First-principles data

[r2SCAN] Ge5Si11 (Cm, monoclinic): vibrational entropy (50 K) = 24 J/(mol K), vibrational entropy (100 K) = 93 J/(mol K), vibrational entropy (200 K) = 238 J/(mol K), vibrational entropy (298 K) = 360 J/(mol K), vibrational entropy (600 K) = 613 J/(mol K), vibrational entropy (1000 K) = 810 J/(mol K)
[r²SCAN+rVV10] CHN5O3 (Cc): vibrational entropy (50 K) = 16 J/(mol K), vibrational entropy (100 K) = 44 J/(mol K), vibrational entropy (200 K) = 94 J/(mol K), vibrational entropy (298 K) = 135 J/(mol K), vibrational entropy (600 K) = 239 J/(mol K), vibrational entropy (1000 K) = 340 J/(mol K)
[r2SCAN] PbO2 (I41/amd): vibrational entropy (50 K) = 9.3 J/(mol K), vibrational entropy (100 K) = 26.1 J/(mol K), vibrational entropy (200 K) = 54.9 J/(mol K), vibrational entropy (298 K) = 77.4 J/(mol K), vibrational entropy (600 K) = 124.2 J/(mol K), vibrational entropy (1000 K) = 160.8 J/(mol K) [experimental value: PbO2 (P42/mnm): standard entropy = 69 J/(mol K) (298 K)]
[r²SCAN+U] Ba4FeRuO8 (Cmmm, orthorhombic): vibrational entropy (50 K) = 29 J/(mol K), vibrational entropy (100 K) = 104 J/(mol K), vibrational entropy (200 K) = 245 J/(mol K), vibrational entropy (298 K) = 354 J/(mol K), vibrational entropy (600 K) = 577 J/(mol K), vibrational entropy (1000 K) = 750 J/(mol K)